Calculated properties

At the PBEsol level, tetragonal ordered BaMg0.5Hg0.5As2 [I-4m2, #119] shows a cell volume V of 414.8 Å³ and a number of atoms in the cell of 16.
According to r2SCAN, MgO2 [Pa-3] has a cell volume V (12 atoms) of 112.4 Å³.
At the vdW-DF-C09 level, ZnCdP4 [Pc] shows a cell volume V of 254.0 Å³ and a number of formula units Z of 2.
At the r2SCAN+SOC level, trigonal Ta3TiC2P2 [P3m1, #156] shows a cell volume V of 105.7 Å³, a number of atoms in the cell of 8 and a volume per atom of 13.22 Å³.
At the r2SCAN level, tetragonal Bi2Tl4Rh3 [I4/mcm, #140] shows a cell volume V (Z = 4) of 794.5 Å³.
According to PBEsol, monoclinic Ti3Ta2 [C2/m, #12] has a cell volume V (Z = 2) of 169.9 Å³.
At the PBE level, tetragonal BiRuSr2O6 [P4/mmm, #123] shows a cell volume V (10 atoms) of 147.9 Å³.
At the r2SCAN level, monoclinic BeMg4Si10O25 [Cc, #9] shows a cell volume V of 2149 Å³, a number of atoms in the cell of 160 and a volume per atom of 13.43 Å³.
According to r2SCAN, orthorhombic TaMg2BO6 [Pnma, #62] has a cell volume V of 396.4 Å³ and a number of formula units Z of 4.
According to rMS-RPBEl, rhombohedral WTa4 [R-3m, #166] has a cell volume V (hexagonal axes, Z = 3) of 260.2 Å³.
According to HSEsol, rhombohedral ordered Cd0.4Hg0.4Zn0.2Se [R3m, #160] has a cell volume V (hexagonal axes, 30 atoms) of 808.5 Å³ and a volume per atom of 26.95 Å³.
At the PBEsol level, cubic MoNb [Pm-3m, #221] shows a cell volume V (2 atoms) of 32.51 Å³.
According to PBE, monoclinic AlIn2PAs2 [Cm, #8] has a cell volume V (12 atoms) of 316.0 Å³ and a volume per atom of 26.33 Å³.
According to PBEsol, triclinic Ga3AlIn2N6 [P1, #1] has a cell volume V (12 atoms) of 149.1 Å³.
At the r2SCAN level, rhombohedral Th2SbTe [R-3m, #166] shows a cell volume V (hexagonal axes) of 384.2 Å³, a number of formula units Z of 3 and a volume per atom of 32.02 Å³.
According to PBEsol, tetragonal SnGe4Si [I-4m2, #119] has a cell volume V (12 atoms) of 290.1 Å³ and a volume per atom of 24.18 Å³.
According to r2SCAN+rVV10, trigonal WBSe3 [P-3m1, #164] has a cell volume V (10 atoms) of 188.7 Å³.
According to PET-MAD-S 1.6+D3(BJ) (machine-learned potential), monoclinic ordered W0.5Mo0.5S1.5Te0.5 [Cm, #8] has a cell volume V of 236.0 Å³, a number of atoms in the cell of 12 and a volume per atom of 19.67 Å³.
According to PET-OMAD-S (machine-learned potential), In2BiSbS6 [Pmn21] has a cell volume V of 467.8 Å³, a number of atoms in the cell of 20 and a volume per atom of 23.39 Å³.
At the PBE level, hexagonal Al3Rh2Sm [P6/mmm, #191] shows a cell volume V of 105.6 Å³ and a number of formula units Z of 1.
According to PBE, trigonal Zn2CdMg3Se6 [P3m1, #156] has a cell volume V (12 atoms) of 315.1 Å³.
According to MS1, cubic Tl2MoNaF6 [Fm-3m, #225] has a cell volume V of 653.5 Å³ and a number of atoms in the cell of 40.
At the PBEsol level, orthorhombic WTiO5 [Amm2, #38] shows a cell volume V of 180.2 Å³ and a number of formula units Z of 2.
According to r2SCAN+rVV10, orthorhombic SnGeSe2 [Pmc2_1, #26] has a cell volume V of 202.5 Å³ and a number of formula units Z of 2.